First-principles data

At the PBEsol+D3(BJ)+SOC level, CdCl3Fr (Pm-3m, no. 221) shows a conventional cell volume (5 atoms) of 137.6 Å³.
According to r²SCAN+D3, AuLaSb2 (P4/nmm, no. 129) has a cell volume V of 207.6 Å³, a number of atoms in the cell of 8 and a volume per atom of 25.95 Å³.
At the r2SCAN level, O5Ra2Tl2 (Cc, no. 9) shows a unit-cell volume of 691.6 Å³ and a number of formula units Z of 4.
At the SevenNet-l3i5 (machine-learned potential) level, CrRu3 (P63/mmc, no. 194) shows a conventional cell volume of 108.0 Å³ and a number of formula units Z of 2.
According to PBE, HgSe2Zn (P3m1, no. 156) has a unit cell volume of 108.3 Å³ and a number of atoms in the cell of 4.
At the PET-OMAD-S (machine-learned potential) level, Sc2GaN3 (P-3m1) shows a unit-cell volume of 63.33 Å³ and a number of formula units Z of 1.
At the LDA level, GaSe (Fm-3m) shows a volume of the conventional unit cell of 155.9 Å³ and a number of formula units Z of 4.
At the PET-OMat-S (machine-learned potential) level, AuPt2 (Fd-3m, no. 227) shows a cell volume V (24 atoms) of 418.4 Å³.
At the r²SCAN+rVV10 level, FrNaTe (P4/nmm, no. 129) shows a unit cell volume (Z = 2) of 243.8 Å³ and a volume per atom of 40.64 Å³.
According to PBEsol, Cu3PTe4 (P-43m) has a unit-cell volume of 200.5 Å³, a number of formula units Z of 1 and a volume per atom of 25.07 Å³.
According to HSE06, BaO3Sn2 (C2/c, no. 15) has a cell volume V of 504.7 Å³ and a number of formula units Z of 4.
At the PBE level, delta-titanium hydride shows a unit cell volume (12 atoms) of 86.58 Å³.
At the rigid-ion Morse (force field) level, Ni4TiGeO8 (F-43m) (remark: not the ground state) shows a cell volume (56 atoms) of 579.8 Å³ and a volume per atom of 10.35 Å³.
At the PBEsol level, thallium aluminum molybdate (TlAlMo2O8) (P-3m1, no. 164) shows a volume of the conventional unit cell of 196.5 Å³ and a number of atoms in the cell of 12.
According to r2SCAN, sodium trithiophosphate (Na3POS3) (Cmc21, no. 36) has a unit cell volume of 681.6 Å³ and a number of atoms in the cell of 32.
At the r2SCAN level, CePt3 (Pm-3m) shows a conventional cell volume of 71.28 Å³ and a number of atoms in the cell of 4.